Calculated properties

We ran HSE on AgGaTe2 (I-42d) and found that its volume of the unit cell (16 atoms) is 493.5 Å³ and its volume per atom is 30.85 Å³.